Na2GeS3 (space group No. 36) was studied in r2SCAN, for one domain at 0 K, where its magnitude of the longitudinal piezoelectric coefficient d_33 along c equals 10.0 pC/N.